r²SCAN+rVV10 run on Pm-3n W(111) on Fm-3m Cs2SnCl6(111) finished: shortest distance across = 2.49 Å, interface dipole = 0.62 eV
r²SCAN+D4 run on Bi3O4Cl (space group #123), on the lattice of Bi3O4Br finished: lowest optical phonon at the zone centre (negative if imaginary) = 52.45 cm⁻¹, mean electronic relative permittivity = 5.577, long-wavelength refractive index (mean over directions) = 2.362, birefringence (extraordinary less ordinary index) = -0.168
r²SCAN+rVV10 run on C12H18N4O2 (space group C2/c) finished: hole mass (along c) = 3.1 m_e
r²SCAN+rVV10 shifted to the HSE06 gap run on thallium strontium beryllium fluoride Tl2SrBe2F8 (space group #5) finished: onset of direct absorption at 1 per μm = 6.01 eV, theoretical onset above band gap = 0.24 eV, onset of direct absorption at 10 per μm = 6.02 eV, direct absorption at 589 nm = 0.00 per μm, efficiency of an ideal solar cell 0.5 μm thick by direct absorption = 0.0 %
r²SCAN run on W5NiIr6 intermetallic (space group #71) finished: states at the Fermi level per eV per atom of its element (W 5d) = 0.54, states at the Fermi level per eV per atom of its element (Ni 3d) = 0.91, states at the Fermi level per eV per atom of its element (Ir 5d) = 0.36
r²SCAN run on Y6RuPd5 intermetallic (space group #65) finished: absorption of a small sphere in water (400 to 700 nm) = 28 μm²/μm³, absorption of a small sphere in water (700 to 1350 nm) = 7.3 μm²/μm³
GGA-PBEsol run on K2CsI2Br (space group Immm) (remark: without LO-TO splitting) finished: top optical phonon = 108 cm⁻¹
HSE run on strontium calcium arsenide SrCaAs4 (space group #12) (remark: without LO-TO splitting) finished: top optical phonon = 205 cm⁻¹